First-principles data

At the r2SCAN meta-GGA level, YMg2Au [Cmcm] shows a permittivity at 633 nm (ε1) of -13 and a permittivity at 633 nm (ε2) of 20.
According to r2SCAN meta-GGA, a Ta_Cr center (site 3 of 3) in trigonal Ba5Cr5O14 [P-3m1, trigonal] (1 in 5) (remark: not the ground state) has a net spin moment of the cell of 11 μB and a largest spin moment on one atom of 2.536 μB.
At the r2SCAN meta-GGA level, orthorhombic Sr6Pt(CN2)2N3 [P21212, orthorhombic] shows an elastic constant (C44) of 19.5 GPa, an elastic constant (C55) of 23.0 GPa and an elastic constant (C66) of 31.2 GPa.
According to r2SCAN meta-GGA, Ba2In3Ga4Al [P-4m2] has a unscreened plasma energy of free electrons of 3.93 eV, a least unscreened plasma energy over polarisations of 2.41 eV, a lowest plasmon of 11.40 eV, a plasmonic quality −ε1/ε2 at 633 nm of 0.00, a sunlight absorbed by an opaque piece of 38 % and a daylight through a 10 nm film of 16 %.
Experimentally, CaFe2O4 (Pnma) has an ordered moment of 4 μB (for Fe, 4.2 K). According to HSE06 hybrid DFT, orthorhombic calcium ferrite [Cmcm, orthorhombic] has a sizes of the largest moments within atomic spheres (Fe) of 3.93 μB.
At the r2SCAN+rVV10 level, triclinic C14H12MnN2O4S [P-1, triclinic] shows a bulk over shear modulus of 2.00, a longitudinal sound speed of 4.02 km/s, a transverse sound speed of 2.20 km/s, a mean sound speed of 2.45 km/s, a Debye temperature of 342 K and a minimum lattice thermal conductivity of 1.0 W/(m K).
At the r2SCAN+U shifted to the HSE06 gap level, monoclinic Na2AgNiO4 [P2/m, monoclinic] shows a calculated onset above band gap of 0.38 eV, an onset of direct absorption at 10 per μm of 2.12 eV, a direct absorption at 589 nm of 9.1 per μm and an efficiency of an ideal solar cell 0.5 μm thick by direct absorption of 18.4 %.
At the r2SCAN meta-GGA level, tetragonal MnRuAl2 [P4/mmm, tetragonal] shows a bulk modulus of 150 GPa.
At the r2SCAN + spin-orbit coupling level, conduction electrons in orthorhombic LuSBr [Pmmn, orthorhombic] shows a highest power factor over relaxation time (300 K) of 17 ×10¹⁰ W/(m K² s), a highest power factor over relaxation time (600 K) of 48 ×10¹⁰ W/(m K² s) and a highest power factor over relaxation time (900 K) of 76 ×10¹⁰ W/(m K² s).
According to HISS, monoclinic InGe2 [C2/m, monoclinic] has a calculated band gap of 0.0 eV.
According to r2SCAN meta-GGA, Na3Li3In2F12 [Ia-3d] has a static dielectric constant of 6.
According to r2SCAN with HSE06 band edges, the MgPt–a-SiO2 interface (remark: a learned potential made the glass; doubtful) has a hole barrier of 5.82 eV.